ZrTiSe (space group P4/nmm) by r2SCAN meta-GGA -> energy above hull (E$_{hull}$) 67 meV per atom, energy of cohesion 5.27 eV per atom, DOS(E$_{F}$) 0.47 per eV per atom, Sommerfeld constant without mass enhancement 3.30 mJ/(mol K²), crystal density 6.06 g/cm3